Computed values

RbPbCl3 (R-3) by G0W0+BSE => binding energy E_b of the lowest-energy direct exciton 1.231 eV, refractive index at λ = 589 nm from the Bethe–Salpeter equation 1.834
Bi2WO6 (Aea2), at 4 GPa by HSE06+BSE => binding energy E_b of the lowest-energy direct exciton 0.360 eV, refractive index at λ = 589 nm from the Bethe–Salpeter equation 2.526
BaCO3 (barium carbonate) (R3m, No. 160), -1% (0001) biaxial strain by HSE06+BSE => binding energy E_b of the lowest-energy direct exciton 2.065 eV, refractive index at λ = 589 nm from the Bethe–Salpeter equation 1.784 [lab value: unstrained BaCO3 (aragonite type, Pnma): refractive index = 1.62 (average over the principal directions)]
AsN9 (R-3, No. 148) by HSE06+BSE => binding energy E_b of the lowest-energy direct exciton 2.439 eV, lowest optically allowed excitonic transition energy 3.395 eV
CdCN2 (cadmium carbodiimide) (R-3m, No. 166), +3% equibiaxial strain in (11-20), other strain components zero by HSE06+BSE => binding energy E_b of the lowest-energy direct exciton 0.424 eV, refractive index at λ = 589 nm from the Bethe–Salpeter equation 2.169
Y2SiCrO8 (I-4, No. 82), at 6 GPa by HSE06+BSE => binding energy E_b of the lowest-energy direct exciton 0.627 eV
Ca2LaNbO6 (R3, No. 146), at 16 GPa by HSE06+BSE (remark: doubtful) => binding energy E_b of the lowest-energy direct exciton 1.010 eV, lowest optically allowed excitonic transition energy 4.649 eV, refractive index at λ = 589 nm from the Bethe–Salpeter equation 2.183
CsKPbF6 (P3m1, No. 156), -3% (0001) biaxial strain by HSE06+BSE => binding energy E_b of the lowest-energy direct exciton 2.696 eV, lowest optically allowed excitonic transition energy 3.514 eV, refractive index at λ = 589 nm from the Bethe–Salpeter equation 1.656
Cs2KAlCl6 (Fm-3m, No. 225) by HSE06+BSE => binding energy E_b of the lowest-energy direct exciton 1.119 eV, refractive index at λ = 589 nm from the Bethe–Salpeter equation 1.780
KBa2O6I (R-3) by HSE06+BSE => binding energy E_b of the lowest-energy direct exciton 1.485 eV, refractive index at λ = 589 nm from the Bethe–Salpeter equation 1.930
BaLa2HfO6 (R3) by HSE06+BSE (remark: doubtful) => binding energy E_b of the lowest-energy direct exciton 0.606 eV, refractive index at λ = 589 nm from the Bethe–Salpeter equation 2.114
SnPtO4 (C2/m, No. 12), isolated sheet, layer number N = 1 by HSE06+BSE => binding energy E_b of the lowest-energy direct exciton 1.939 eV, lowest optically allowed excitonic transition energy 2.717 eV